DFT results

[r2SCAN+U] Mn2SiO4 (Pnma): molar heat capacity at constant volume at 50 K = 17.5 J/(mol K), molar heat capacity at constant volume at 100 K = 53.2 J/(mol K), molar heat capacity at constant volume at 200 K = 100.8 J/(mol K), molar heat capacity at constant volume at 298 K = 126.7 J/(mol K), molar heat capacity at constant volume at 600 K = 158.2 J/(mol K), molar heat capacity at constant volume at 1000 K = 168.0 J/(mol K) [experiment: heat capacity 31.04 cal/(mol K) (298 K)]
[r2SCAN+U] Mn2SO6H2 (C2/c): molar heat capacity at constant volume at 50 K = 31 J/(mol K), molar heat capacity at constant volume at 100 K = 76 J/(mol K), molar heat capacity at constant volume at 200 K = 135 J/(mol K), molar heat capacity at constant volume at 298 K = 172 J/(mol K), molar heat capacity at constant volume at 600 K = 224 J/(mol K), molar heat capacity at constant volume at 1000 K = 246 J/(mol K)
[r2SCAN+rVV10] Sr4P2O (Cmce): molar heat capacity at constant volume at 50 K = 61.6 J/(mol K), molar heat capacity at constant volume at 100 K = 114.8 J/(mol K), molar heat capacity at constant volume at 200 K = 151.9 J/(mol K), molar heat capacity at constant volume at 298 K = 163.1 J/(mol K), molar heat capacity at constant volume at 600 K = 171.5 J/(mol K), molar heat capacity at constant volume at 1000 K = 173.6 J/(mol K)
[r2SCAN+rVV10] strontium bismuth oxide (Sr7Bi3O2) (I4/mmm): molar heat capacity at constant volume at 50 K = 145 J/(mol K), molar heat capacity at constant volume at 100 K = 226 J/(mol K), molar heat capacity at constant volume at 200 K = 274 J/(mol K), molar heat capacity at constant volume at 298 K = 287 J/(mol K), molar heat capacity at constant volume at 600 K = 296 J/(mol K), molar heat capacity at constant volume at 1000 K = 298 J/(mol K)
[r²SCAN] La2SiO4Te (Pbcm): molar heat capacity at constant volume at 50 K = 40.0 J/(mol K), molar heat capacity at constant volume at 100 K = 84.0 J/(mol K), molar heat capacity at constant volume at 200 K = 130.4 J/(mol K), molar heat capacity at constant volume at 298 K = 154.4 J/(mol K), molar heat capacity at constant volume at 600 K = 184.0 J/(mol K), molar heat capacity at constant volume at 1000 K = 193.6 J/(mol K)
[r²SCAN] Al2Ca3Si3O12 garnet: molar heat capacity at constant volume at 50 K = 16 J/(mol K), molar heat capacity at constant volume at 100 K = 86 J/(mol K), molar heat capacity at constant volume at 200 K = 236 J/(mol K), molar heat capacity at constant volume at 298 K = 328 J/(mol K), molar heat capacity at constant volume at 600 K = 440 J/(mol K), molar heat capacity at constant volume at 1000 K = 476 J/(mol K) [experiment: heat capacity 332 J/(mol K) (grossular (garnet))]
[r²SCAN] Li2Cu2O9S2 (P42): molar heat capacity at constant volume at 50 K = 45 J/(mol K), molar heat capacity at constant volume at 100 K = 110 J/(mol K), molar heat capacity at constant volume at 200 K = 196 J/(mol K), molar heat capacity at constant volume at 298 K = 250 J/(mol K), molar heat capacity at constant volume at 600 K = 326 J/(mol K), molar heat capacity at constant volume at 1000 K = 354 J/(mol K)
[r²SCAN] BaSr2GaO4F (I4/mcm): molar heat capacity at constant volume at 50 K = 41.4 J/(mol K), molar heat capacity at constant volume at 100 K = 105.3 J/(mol K), molar heat capacity at constant volume at 200 K = 166.5 J/(mol K), molar heat capacity at constant volume at 298 K = 191.7 J/(mol K), molar heat capacity at constant volume at 600 K = 215.1 J/(mol K), molar heat capacity at constant volume at 1000 K = 220.5 J/(mol K)
[r²SCAN] Co-Pt compound Co13Pt3 (P-6m2): molar heat capacity at constant volume at 50 K = 98 J/(mol K), molar heat capacity at constant volume at 100 K = 242 J/(mol K), molar heat capacity at constant volume at 200 K = 347 J/(mol K), molar heat capacity at constant volume at 298 K = 374 J/(mol K), molar heat capacity at constant volume at 600 K = 392 J/(mol K), molar heat capacity at constant volume at 1000 K = 397 J/(mol K)
[r2SCAN+rVV10] cesium lutetium selenide (CsLuSe2) (R-3m): molar heat capacity at constant volume at 50 K = 49.6 J/(mol K), molar heat capacity at constant volume at 100 K = 80.4 J/(mol K), molar heat capacity at constant volume at 200 K = 94.0 J/(mol K), molar heat capacity at constant volume at 298 K = 97.2 J/(mol K), molar heat capacity at constant volume at 600 K = 99.2 J/(mol K), molar heat capacity at constant volume at 1000 K = 99.6 J/(mol K)
[r²SCAN] bismuth aluminum sulfide (BiAl2S4) (P4/nnc): molar heat capacity at constant volume at 50 K = 40.6 J/(mol K), molar heat capacity at constant volume at 100 K = 82.6 J/(mol K), molar heat capacity at constant volume at 200 K = 130.9 J/(mol K), molar heat capacity at constant volume at 298 K = 151.2 J/(mol K), molar heat capacity at constant volume at 600 K = 168.0 J/(mol K), molar heat capacity at constant volume at 1000 K = 172.2 J/(mol K)
[r2SCAN+rVV10] barium silver scandium selenide (BaAgScSe3) (P21/m): molar heat capacity at constant volume at 50 K = 62.4 J/(mol K), molar heat capacity at constant volume at 100 K = 111.6 J/(mol K), molar heat capacity at constant volume at 200 K = 138.0 J/(mol K), molar heat capacity at constant volume at 298 K = 144.0 J/(mol K), molar heat capacity at constant volume at 600 K = 148.2 J/(mol K), molar heat capacity at constant volume at 1000 K = 149.4 J/(mol K)
[r²SCAN] hafnium ruthenium phosphide (HfRuP) (P-62m): molar heat capacity at constant volume at 50 K = 19.5 J/(mol K), molar heat capacity at constant volume at 100 K = 41.4 J/(mol K), molar heat capacity at constant volume at 200 K = 61.2 J/(mol K), molar heat capacity at constant volume at 298 K = 68.1 J/(mol K), molar heat capacity at constant volume at 600 K = 72.9 J/(mol K), molar heat capacity at constant volume at 1000 K = 74.1 J/(mol K)
[r²SCAN] calcium cerium zirconium nitride (Ca3Ce2ZrN6) (C2/m): molar heat capacity at constant volume at 50 K = 34 J/(mol K), molar heat capacity at constant volume at 100 K = 112 J/(mol K), molar heat capacity at constant volume at 200 K = 211 J/(mol K), molar heat capacity at constant volume at 298 K = 252 J/(mol K), molar heat capacity at constant volume at 600 K = 286 J/(mol K), molar heat capacity at constant volume at 1000 K = 294 J/(mol K)
[r²SCAN] GaSnO(BO3) (Pnma): molar heat capacity at constant volume at 50 K = 18.9 J/(mol K), molar heat capacity at constant volume at 100 K = 49.0 J/(mol K), molar heat capacity at constant volume at 200 K = 92.4 J/(mol K), molar heat capacity at constant volume at 298 K = 118.3 J/(mol K), molar heat capacity at constant volume at 600 K = 152.6 J/(mol K), molar heat capacity at constant volume at 1000 K = 165.2 J/(mol K)
[r2SCAN+U] gallium vanadium oxide (Ga4V2O9) (P-3c1): molar heat capacity at constant volume at 50 K = 26 J/(mol K), molar heat capacity at constant volume at 100 K = 94 J/(mol K), molar heat capacity at constant volume at 200 K = 216 J/(mol K), molar heat capacity at constant volume at 298 K = 280 J/(mol K), molar heat capacity at constant volume at 600 K = 346 J/(mol K), molar heat capacity at constant volume at 1000 K = 363 J/(mol K)
[r²SCAN] strontium metatantalate (SrTa2O6) (C2/m): molar heat capacity at constant volume at 50 K = 33.3 J/(mol K), molar heat capacity at constant volume at 100 K = 80.1 J/(mol K), molar heat capacity at constant volume at 200 K = 138.6 J/(mol K), molar heat capacity at constant volume at 298 K = 170.1 J/(mol K), molar heat capacity at constant volume at 600 K = 206.1 J/(mol K), molar heat capacity at constant volume at 1000 K = 217.8 J/(mol K)
[r²SCAN] Ga9Tl3O2S13 (P-6): molar heat capacity at constant volume at 50 K = 202 J/(mol K), molar heat capacity at constant volume at 100 K = 356 J/(mol K), molar heat capacity at constant volume at 200 K = 526 J/(mol K), molar heat capacity at constant volume at 298 K = 594 J/(mol K), molar heat capacity at constant volume at 600 K = 651 J/(mol K), molar heat capacity at constant volume at 1000 K = 664 J/(mol K)
[r2SCAN+U] MnH2CPO6 (C2/m): molar heat capacity at constant volume at 50 K = 29 J/(mol K), molar heat capacity at constant volume at 100 K = 69 J/(mol K), molar heat capacity at constant volume at 200 K = 120 J/(mol K), molar heat capacity at constant volume at 298 K = 154 J/(mol K), molar heat capacity at constant volume at 600 K = 212 J/(mol K), molar heat capacity at constant volume at 1000 K = 241 J/(mol K)
[r2SCAN+rVV10] Sr3CaTe4 (Cmmm): molar heat capacity at constant volume at 50 K = 102.4 J/(mol K), molar heat capacity at constant volume at 100 K = 164.0 J/(mol K), molar heat capacity at constant volume at 200 K = 189.6 J/(mol K), molar heat capacity at constant volume at 298 K = 195.2 J/(mol K), molar heat capacity at constant volume at 600 K = 198.4 J/(mol K), molar heat capacity at constant volume at 1000 K = 199.2 J/(mol K)
[r²SCAN] Ba3Si6O12N2 (P-3): molar heat capacity at constant volume at 50 K = 71 J/(mol K), molar heat capacity at constant volume at 100 K = 163 J/(mol K), molar heat capacity at constant volume at 200 K = 292 J/(mol K), molar heat capacity at constant volume at 298 K = 375 J/(mol K), molar heat capacity at constant volume at 600 K = 497 J/(mol K), molar heat capacity at constant volume at 1000 K = 543 J/(mol K)
[r²SCAN] yttrium aluminum silicide (Y2Al3Si2) (C2/m): molar heat capacity at constant volume at 50 K = 25.2 J/(mol K), molar heat capacity at constant volume at 100 K = 83.3 J/(mol K), molar heat capacity at constant volume at 200 K = 139.3 J/(mol K), molar heat capacity at constant volume at 298 K = 156.8 J/(mol K), molar heat capacity at constant volume at 600 K = 170.1 J/(mol K), molar heat capacity at constant volume at 1000 K = 172.9 J/(mol K)
[r2SCAN+rVV10] rock-salt lanthanum antimonide (LaSb) (Fm-3m): molar heat capacity at constant volume at 50 K = 25.2 J/(mol K), molar heat capacity at constant volume at 100 K = 41.2 J/(mol K), molar heat capacity at constant volume at 200 K = 47.4 J/(mol K), molar heat capacity at constant volume at 298 K = 48.8 J/(mol K), molar heat capacity at constant volume at 600 K = 49.6 J/(mol K), molar heat capacity at constant volume at 1000 K = 49.8 J/(mol K)
[r²SCAN] chalcomenite (CuSeO3·2H2O): molar heat capacity at constant volume at 50 K = 30 J/(mol K), molar heat capacity at constant volume at 100 K = 70 J/(mol K), molar heat capacity at constant volume at 200 K = 124 J/(mol K), molar heat capacity at constant volume at 298 K = 158 J/(mol K), molar heat capacity at constant volume at 600 K = 207 J/(mol K), molar heat capacity at constant volume at 1000 K = 232 J/(mol K)